First-principles data

compound & functional & remark & result & measured \\
\hline
hexagonal Tb (0001)/cubic LaTe (100) & r²SCAN+rVV10 & - & interfacial work of separation 1.45 J/m^2; shortest nearest-neighbour distance across the interface 3.24 Å; CPD 0.57 eV & - \\
F-43m BeS(110) on Pmc21 AlInN2(100) [wurtzite (11-20)] & r²SCAN+rVV10 & - & interfacial work of separation 1.02 J/m^2; shortest nearest-neighbour distance across the interface 1.57 Å; interface dipole 1.33 eV & - \\
hexagonal Ti (10$\bar{1}$0)/cubic HfN (100) & r²SCAN+rVV10 & - & interfacial work of separation 3.58 J/m^2; shortest nearest-neighbour distance across the interface 2.18 Å; CPD 1.81 eV & - \\
P6/mmm YGa2(11-20) on P63mc PbI2(0001) [4H polytype] & r²SCAN+rVV10 & this method failed a lab check: work of separation & interfacial work of separation 0.389 J/m^2 & - \\
Pm-3n V3Ge(100) on P-3m1 Nd2O3(0001), fit 2 & r²SCAN+rVV10 & this method failed a lab check: work of separation & interfacial work of separation 2.01 J/m^2 & - \\
MoO$_{2}$ (100)–Cr (110) interface & r²SCAN+rVV10 & - & interfacial work of separation 2.77 J/m^2; W$_{ad}$ (capped at 2γ_metal) 2.77 J/m^2; θ$_{c}$ 97 degrees; interface spacing 1.57 Å & - \\
Pm-3m SrZrO3(110) on Fd-3m MgAl2O4(110) & r²SCAN+rVV10 & - & interfacial work of separation 2.82 J/m^2; shortest nearest-neighbour distance across the interface 1.80 Å; interface dipole -0.254 eV & - \\
TiN (110)–Nb (110) interface & r²SCAN+rVV10 & - & interfacial work of separation 3.78 J/m^2; W$_{ad}$ (capped at 2γ_metal) 3.78 J/m^2; θ$_{c}$ 58.3 degrees; interface spacing 1.92 Å & - \\
hexagonal In$_{2}$Se$_{3}$ (10$\bar{1}$0)/cubic Rb$_{2}$PbCl$_{6}$ (110) & r²SCAN+rVV10 & - & interfacial work of separation 0.47 J/m^2; shortest nearest-neighbour distance across the interface 2.44 Å; interface dipole -0.23 eV & - \\
half-Heusler DyNiSb (100)/cubic BaSnO$_{3}$ (100) & r²SCAN+rVV10 & - & interfacial work of separation 1.93 J/m^2; shortest nearest-neighbour distance across the interface 1.89 Å; interface dipole 0.509 eV & - \\
spinel ZnRh$_{2}$O$_{4}$ (110)/cubic CdSe (110) & r²SCAN+rVV10 & - & interfacial work of separation 1.87 J/m^2; shortest nearest-neighbour distance across the interface 2.15 Å; interface dipole -0.0604 eV & - \\
tetragonal PtS (110)/chalcopyrite AgInTe$_{2}$ (110) & r²SCAN+rVV10 & - & interfacial work of separation 0.81 J/m^2; shortest nearest-neighbour distance across the interface 2.51 Å; interface dipole 0.48 eV & - \\
tetragonal LaCuOS (001)/hexagonal BeO (10$\bar{1}$0) & r²SCAN+rVV10 & - & interfacial work of separation 0.769 J/m^2; shortest nearest-neighbour distance across the interface 2.05 Å; interface dipole 0.165 eV & - \\
cubic MgAl$_{2}$O$_{4}$ (110)/tetragonal InGaSb$_{2}$ (100) [zincblende (110)] & r²SCAN+rVV10 & - & interfacial work of separation 0.56 J/m^2; shortest nearest-neighbour distance across the interface 2.14 Å; interface dipole 0.11 eV & - \\
face-centered cubic Au (111)/orthorhombic Ag$_{3}$PSe$_{4}$ (010) & r²SCAN+rVV10 & this method failed a lab check: work of separation & interfacial work of separation 0.988 J/m^2 & - \\
Fm-3m SrS(100) on Fm-3m SrO(100) & r²SCAN+rVV10 & - & interfacial work of separation 0.42 J/m^2; shortest nearest-neighbour distance across the interface 2.55 Å; interface dipole 0.26 eV & - \\
Cmcm TiSi2(010) on P6422 TaSi2(10-11) & r²SCAN+rVV10 & - & interfacial work of separation 3.33 J/m^2; shortest nearest-neighbour distance across the interface 2.36 Å; CPD -0.379 eV & - \\
orthorhombic CsO (011)/SiC (110) (F$\bar{4}$3m) & r²SCAN+rVV10 & - & interfacial work of separation 0.47 J/m^2; shortest nearest-neighbour distance across the interface 3.28 Å; interface dipole -3.10 eV & - \\
Al-ended Ti$_{2}$AlN (0001)–Cd (0001) interface & r²SCAN+rVV10 & - & interfacial work of separation 1.30 J/m^2; W$_{ad}$ (capped at 2γ_metal) 0.919 J/m^2; θ$_{c}$ 0 degrees; interface spacing 2.58 Å & - \\
tetragonal Sn (110)/cubic LaMg$_{2}$ (111), lattice match 2 & r²SCAN+rVV10 & - & interfacial work of separation 2.28 J/m^2; shortest nearest-neighbour distance across the interface 2.90 Å; CPD 1.38 eV & - \\
B3 AlSb (111)B/α-Li$_{2}$O (111) & r²SCAN+rVV10 & - & interfacial work of separation 1.03 J/m^2; shortest nearest-neighbour distance across the interface 1.74 Å; interface dipole 1.86 eV & - \\
Sc$_{2}$O$_{3}$ (110)–Au (001) interface & r²SCAN+rVV10 & this method failed a lab check: a work of adhesion's change between two substrates & interfacial work of separation 0.93 J/m^2; W$_{ad}$ (capped at 2γ_metal) 0.93 J/m^2; θ$_{c}$ 109 degrees & - \\
hexagonal ZrB$_{2}$ (0001)/InSe (0001) (P$\bar{6}$m2) & r²SCAN+rVV10 & this method failed a lab check: work of separation & interfacial work of separation 2.24 J/m^2 & - \\
cubic HoTe (100)/tetragonal Ga$_{2}$Te$_{5}$ (121) & r²SCAN+rVV10 & this method failed a lab check: work of separation & interfacial work of separation 1.11 J/m^2 & - \\
tetragonal zirconia-type ZrO$_{2}$ (001)–Co (0001) interface & r²SCAN+rVV10 & this method failed a lab check: a work of adhesion's change between two substrates & interfacial work of separation 1.36 J/m^2; W$_{ad}$ (capped at 2γ_metal) 1.36 J/m^2; θ$_{c}$ 118 degrees & Co on ZrO2: work of adhesion 1.26 J/m² (liquid metal, in Ar + H2, sessile drop contact angle) \\
Pmmn Cu3Ge(100) on P42/mnm ZnF2(100) & r²SCAN+rVV10 & this method failed a lab check: work of separation & interfacial work of separation 0.573 J/m^2 & - \\
face-centered cubic Pt (110)/cubic CdTe (110) & r²SCAN+rVV10 & this method failed a lab check: work of separation & interfacial work of separation 2.03 J/m^2 & - \\
orthorhombic WP$_{2}$ (010)/cubic HfN (100) & r²SCAN+rVV10 & - & interfacial work of separation 1.97 J/m^2; shortest nearest-neighbour distance across the interface 2.59 Å; CPD 2.90 eV & - \\
cubic YMg (100)/orthorhombic RuP$_{2}$ (101) & r²SCAN+rVV10 & this method failed a lab check: work of separation & interfacial work of separation 3.51 J/m^2 & - \\
I4/mmm Dy2O2Te(103) on F-43m GaAs(110) & r²SCAN+rVV10 & - & interfacial work of separation 0.64 J/m^2; shortest nearest-neighbour distance across the interface 2.02 Å; interface dipole -0.67 eV & - \\
monoclinic Ta$_{2}$Se$_{3}$ (10$\bar{1}$)/cubic HfO$_{2}$ (110) & r²SCAN+rVV10 & this method failed a lab check: work of separation & interfacial work of separation 0.808 J/m^2 & - \\
orthorhombic Ag$_{2}$SO$_{4}$ (001)/trigonal HfSe$_{2}$ (0001) & r²SCAN+rVV10 & - & interfacial work of separation 0.35 J/m^2; shortest nearest-neighbour distance across the interface 2.90 Å; interface dipole 0.59 eV & - \\